With DFT (PBEsol), we obtain for C6Ge3Sn (#44) a unit cell volume of 225.7 Å³ and a number of formula units Z of 2.
Calculations on Ba6Fe4Ga2Si3O21 (P2) with r2SCAN+U yield a unit-cell volume (72 atoms) of 1137 Å³.
Calculations on manganese germanium diphosphide chalcopyrite with r2SCAN meta-GGA yield a cell volume V of 329.3 Å³ and a number of formula units Z of 4.
With r2SCAN meta-GGA, we obtain for Co8Sn (#139) a volume of the unit cell of 213.3 Å³ and a number of atoms in the cell of 18.
With r2SCAN+rVV10, we obtain for potassium ruthenate (#62) a unit cell volume of 483.8 Å³ and a number of atoms in the cell of 28.
With r2SCAN meta-GGA, we obtain for LiNdO2 (Pmmn) a unit cell volume (8 atoms) of 100.0 Å³.
Calculations on germanium selenide (#216) with DFT-LDA yield a unit-cell volume of 232.7 Å³ and a number of formula units Z of 4.
With optPBE-vdW, we obtain for CsAuH3 (I4/mmm) a volume of the conventional unit cell (20 atoms) of 385.4 Å³ and a volume per atom of 19.27 Å³.
With PET-OMat-S (machine-learned potential), we obtain for In2B3N5 (I-4m2) a unit cell volume of 184.3 Å³, a number of formula units Z of 2 and a volume per atom of 9.215 Å³.
Calculations on LaTe3 (Cmcm) with LAK yield a volume of the unit cell (16 atoms) of 562.7 Å³ and a volume per atom of 35.17 Å³.
Calculations on CsLiThSe3 (Cmcm) with r2SCAN+rVV10 yield a volume of the conventional unit cell (24 atoms) of 746.9 Å³.
Calculations on Hf3Sb4 (#139) with PET-OMAD-S (machine-learned potential) yield a conventional cell volume (Z = 2) of 311.5 Å³.
Calculations on 4H hexagonal silver with GFN1-xTB (tight binding) yield a volume of the unit cell of 75.60 Å³ and a number of atoms in the cell of 4.
With DFT (PBEsol), we obtain for GeS2Sc2Te2 (#25) a unit-cell volume of 339.1 Å³ and a number of formula units Z of 2.
Calculations on Ca5Ge2S (#63) with r2SCAN meta-GGA yield a unit-cell volume of 863.7 Å³ and a number of formula units Z of 4.
Calculations on S2TeZn3 (#119) with DFT (PBEsol) yield a unit cell volume (Z = 2) of 263.0 Å³ and a volume per atom of 21.92 Å³.